Calculations on ClFGe in P213, no. 198 with DFT-r2SCAN yield a mean atomic volume of 23.0 A^3/atom.
Calculations on calcium iridium oxide (CaIr2O5) in Pm, no. 6 with DFT-r2SCAN yield a mean atomic volume of 11.3 A^3/atom.
With DFT-HSE06, we obtain for Al4BiP2Sb in P-4m2, no. 115 a mean atomic volume of 25.1 A^3/atom.
Calculations on Cs8Mg3Zn9Te16 in P2 with DFT-r2SCAN yield a mean atomic volume of 35.9 A^3/atom.
Calculations on Pb4Se2SnTe3 in Imm2, no. 44 with DFT-HSE06 yield a mean atomic volume of 32.1 A^3/atom.
With HSE06+D3, we obtain for Cs2AgGaF6 in R-3m a mean atomic volume of 17.9 A^3/atom.
Calculations on F6Na2O16SiW4Zn4 in C2/m, no. 12 (without spin polarization) with r2SCANh yield a mean atomic volume of 11.5 A^3/atom.
Calculations on a disordered solid solution of CuSc0.367Al0.633O2 in P63/mmc, no. 194 with DFT-r2SCAN yield a mean atomic volume of 10.9 A^3/atom.